First-principles data

## Br6CaCuRb2 [P4/mmm]
DFT-HSE06 results
magnitude of the largest Cu magnetic moment within atomic spheres: 0.59 μ_B

## Cl6CoKMn [P1]
DFT-HSE06 results
magnitude of the largest Mn magnetic moment within atomic spheres: 3.76 μ_B
magnitude of the largest Co magnetic moment within atomic spheres: 2.67 μ_B